DFT results

InAs(110)/VP4 interface / r²SCAN with HSE06 band edges (remark: this method failed its lab check) / electron injection barrier: -0.51 eV / hole injection barrier: 0.76 eV
C4H8Br2N4Zn [#14] / r²SCAN+rVV10 / H 1s orbital occupancy per atom: 0.6 / H 1s-band center vs. VBM (occupied states): -5.05 eV / Br 4p orbital occupancy per atom: 5.7 / Br 4p-band center vs. VBM (occupied states): -0.64 eV
CaAgBr4 [P21/c] / r²SCAN+rVV10 shifted to the HSE06 gap / refractive index in the long-wavelength limit: 2.36 / ε_∞: 5.59 / refractive index at a wavelength of 589 nm: 2.29 / birefringence in the long-wavelength limit: 0.280 / 589 nm birefringence: 0.651 / photon energy hν at the 1 per micron onset of direct absorption: 1.25 eV
FeCo2B (210) [#62] / DFT-r2SCAN / workfunction: 4.36 eV
Mg3Al2N4 [C2/c] / DFT-r2SCAN / C11: 181 GPa / C12: 123 GPa / C13: 69.9 GPa / C22: 287 GPa / C23: 129 GPa / C33: 215 GPa
Ni3Ir2 [#166] / DFT-r2SCAN / Ni 3d orbital occupancy per atom: 8.7 / occupied Ni 3d band center relative to the Fermi level: -2.22 eV / Ir 5d orbital occupancy per atom: 8.0 / occupied Ir 5d band center relative to the Fermi level: -3.70 eV
Mg4TeSe3 [R3m] / r²SCAN+rVV10 / density ρ: 3.45 g cm⁻³ / decomposition energy (negative if stable): 37 meV atom⁻¹ / atomization energy per atom: 3.56 eV/atom
BaNiF6 (barium hexafluoronickelate(IV)) [#166] / MS-B86bl / V/N: 14.6 Å³ per atom
Zr3AlN(001) (Cmcm) with a SrTl(110) (Pm-3m) overlayer / r²SCAN+rVV10 / work per unit area to separate the interface into two free surfaces: 1.69 J m-2 / minimum interfacial distance: 2.81 angstrom / contact potential difference (CPD): -0.77 eV
NbGeAs [#129] / DFT-r2SCAN / E_f: -0.51 eV/atom
Sc3Se2S [#71], under uniaxial strain of +2% in the [001] direction, other dimensions fixed / DFT-PBEsol / lowest zone-center optical phonon frequency (negative if imaginary): 85.61 1/cm
orthorhombic barium disilicide, biaxially strained by -0.8% in the (010) plane / PBEsol0 / computed E_g: 1.93 eV [lab value: unstrained BaSi2 (Pnma): band gap 1.3 eV]
MgCuGa5 [P4/mmm] / DFT-r2SCAN / mean net atomic charge of Mg from Bader analysis: 1.61 e / mean net atomic charge of Cu from Bader analysis: -0.35 e / mean net atomic charge of Ga from Bader analysis: -0.25 e
film of SnSe(100) (Pnma) on SrCaSi(001) (Pnma) / r²SCAN+rVV10 with HSE06 band edges / band offset VBM(SnSe) − VBM(SrCaSi): -0.76 eV / band offset CBM(SnSe) − CBM(SrCaSi): -0.61 eV
Rb2PoBr6 [#87] / r²SCAN+rVV10 shifted to the HSE06 gap / photon energy hν at the 1 per micron onset of direct absorption: 3.55 eV / computed blueshift of the absorption onset from the bandgap: 0.29 eV / photon energy hν at the 10 per micron onset of direct absorption: 3.62 eV / direct absorption coefficient at 589 nm: 0.00 per μm / theoretical maximum power conversion efficiency of a 0.5 μm thick solar cell from direct absorption: 1.0 %
Ba2N2H [#15], biaxially strained by -2% in the (001) plane / DFT-r2SCAN / lowest zone-center optical phonon frequency (negative if imaginary): 69.87 1/cm
La3ZrSb5 [#193] / r²SCAN+rVV10 / La 5d orbital occupancy per atom: 2.1 / La 4f orbital occupancy per atom: 0.2 / occupied La 4f band center relative to the Fermi level: -1.40 eV / Zr 4d orbital occupancy per atom: 3.1 / occupied Zr 4d band center relative to the Fermi level: -2.22 eV / Sb 5s orbital occupancy per atom: 1.6
Pb3CdTe4 [#166], biaxially strained by -1.2% in the (0001) plane / DFT-PBEsol / V/N: 31.3 Å³ per atom
Li2SrZn2Ge2 [#166] / DFT-r2SCAN / bulk modulus B: 45 GPa
MnAgCuAl [#216], biaxially strained by +1% in the (001) plane / mBEEF / density of states N(E) averaged over approximately E_F ± 0.2 eV: 0.344 states/eV per atom / mean Fermi velocity ⟨v_F⟩: 8.058 10⁵ m/s / spin polarization near E_F: -24.77 % / maximum local spin moment: 3.969 μ_B
Rb2ZnSnTe4 [I-42m] / AK13 / electron effective mass m*: 0.44 m0
Y4GeTe4 [#12], Te self-interstitial, in the growth regime where the defect forms most readily / r²SCAN+rVV10 with HSE06 band edges (remark: further charges may be stable) / charge-state 0 formation energy (E_F at the VB maximum): 2.64 eV
Ga4TeS3 [#156] / optB88-vdW (remark: without LO-TO splitting) / top zone-centre optical mode: 329 1/cm
K3H2At3 [#2] / DFT-HSE06 / computed E_g: 4.28 eV
K3(HF)2(HSO4)(SO4) [C2] / DFT-r2SCAN / bulk modulus B: 24 GPa
RhPdAg4 [#47] / DFT-PBEsol / lowest zone-center optical phonon frequency (negative if imaginary): 58.79 1/cm
Zr2MoSi2 [P4/mbm], C substituting for Si, 1 in 12 / DFT-r2SCAN / unit-cell parameter a: 6.670 angstrom / unit-cell edge length c: 3.762 angstrom / ⟨d_NN⟩ (dopant site, 9-fold coordination): 2.581 angstrom / relative change in volume per atom: -2.229 %
SrMoO2N [#123] / DFT-r2SCAN (remark: metallic, and in good metals electrons carry most of the heat) / K/G: 1.75 / speed of longitudinal sound waves: 7.81 km s⁻¹ / transverse acoustic velocity: 4.45 km s⁻¹ / Debye-averaged speed of sound: 4.94 km s⁻¹ / Debye temperature θ_D: 635 K / minimum lattice contribution to the thermal conductivity: 1.7 W/m·K
MoAlYZr glass (atomic ratio Mo:Al:Y:Zr = 40:23:20:17) / DFT-r2SCAN (remark: a learned potential made the glass) / isochoric specific heat capacity from harmonic phonons at 100 K: 0.203 kJ/(kg K) / isochoric specific heat capacity from harmonic phonons at 150 K: 0.254 kJ/(kg K) / isochoric specific heat capacity from harmonic phonons at 200 K: 0.279 kJ/(kg K) / isochoric specific heat capacity from harmonic phonons at 250 K: 0.292 kJ/(kg K) / isochoric specific heat capacity from harmonic phonons at room temperature: 0.300 kJ/(kg K) / isochoric specific heat capacity from harmonic phonons at 400 K: 0.309 kJ/(kg K)
Y2C3N6 [#12] / DFT-PBEsol / computed E_g: 2.36 eV
Na3Mg2P5O16 [#13] / DFT-r2SCAN / VB1–VB2 splitting: 0.00 eV
Ba6Ni5O15 [#155] / PBEsol+U / maximum thickness-shear electromechanical coupling coefficient k²: 0.7 % / highest e_31,f under substrate clamping: 0.33 C/m2 / highest figure of merit for piezoelectric energy harvesting: 0.8 GPa